Calculated properties

Q: What does DFT-r2SCAN give for the (001) face of PrRu2P2 in I4/mmm, tetragonal (P termination above 2 Ru)?
A: The work function is 5.01 eV.

Task: estimate the DFT-r2SCAN result for the (001) surface of Ti3TaO8 in P2 (ending in 2 O over Ta).
Answer: work function 4.08 eV

Q: What does HISS give for the (101) face of SrGa6 in P4/nbm, tetragonal (11.9 Å film) (remark: doubtful: the cells may differ in a second way, such as a distortion that only some of them made, so their differences needn't come from the stated change)?
A: The work function is 3.65 eV.

Task: estimate the DFT-r2SCAN result for the (101) surface of Ta3W in Immm (ending in half a plane of W over Ta).
Answer: work function 3.85 eV

Task: estimate the DFT-r2SCAN result for the (110) surface of LiAuGa2 in Fm-3m.
Answer: work function 3.78 eV

Q: What does DFT-r2SCAN give for the (111) face of YV2Al20 in Fd-3m, cubic (3 Al termination above 3 Al and 6 Al)?
A: The work function is 4.47 eV.

Q: What does DFT-r2SCAN give for the (203) face of Ti2NbC3 in Pnma, orthorhombic?
A: The work function is 3.91 eV.

Task: estimate the DFT-HSE06 result for the (11-20) face of La6Co2Pd in P-31m, trigonal (3.5 Å film).
Answer: work function 2.75 eV